Within r2SCAN+rVV10, Fm-3m K2Te(110) on I4/mmm Sr3Ti2O7(001) is found to have a work per unit area to separate the interface into two free surfaces of 0.415 J m⁻², a shortest interatomic distance across the interface of 2.80 Å and an interfacial dipole of 0.717 eV.